DFT results

Within r2SCAN+rVV10, RaAuAmSe3 (Cmcm) is found to have an ωp of 1.43 eV, an rms electron group velocity at EF of 1.96 ×10⁵ m/s, an electrical resistivity times electron MFP of 53.3 ×10⁻¹⁶ Ω m², a smallest principal plasma frequency of 0.76 eV, a maximum plasma frequency of 2.07 eV and a ρλ product along the best axis of 27.6 ×10⁻¹⁶ Ω m².
1T-HfSe2 (P-3m1) was studied in rev-vdW-DF2, where its C33 equals 40.21 GPa, its C44 equals 12.49 GPa and its Poisson's ratio (Hill) equals 0.208.
Within DFT-r2SCAN, yttrium oxide fluoride (YOF) (P2_1/c) is found to have a K/μ of 2.26, a longitudinal wave speed cL of 6.50 km/s, a shear sound velocity of 3.43 km/s, an average speed of sound of 3.84 km/s, a Debye temperature θD of 472 K and a κL,min of 1.3 W/m·K.
Within DFT-r2SCAN, FeCo2Ir (Fm-3m) is found to have a λ at the reflectance dip of 440 nm and a dip reflectivity R_dip of 54 %.
inverse spinel nickel gallium oxide (Imma) was studied in DFT-r2SCAN, where its magnetic moment equals 0.00 Bohr magnetons per atom.
barium monoaluminate (BaAl2O4) (Ama2) was studied in DFT-HSE06, where its clamped-ion dielectric permittivity ε(∞) equals 2.78, its refraction index equals 1.67, its Δn equals 0.014, its reflectivity below the band gap equals 0.063 and its electronic polarisability equals 9.25 Å³ per formula unit. As measured, BaAl2O4 (P63) has a refractive index of 1.683 (at 589 nm).
Within DFT-r2SCAN, Cs2Cu2Si8O19 (P21/m) is found to have a magnetic moment of 0.00 Bohr magnetons per atom.
a body-centered cubic Nb(110)/orthorhombic Ag2SeO4(011) stack was studied in r2SCAN+rVV10 (remark: this method failed a lab check: work of separation), where its separation work equals 5.36 J/m².